Computed values

Within DFT (r2SCAN), ThV2Al20 in Fd-3m is found to have an electron occupation of the 3p subshell per aluminum atom of 2.1 and an occupied Al 3p band centre relative to EF of -4.29 eV.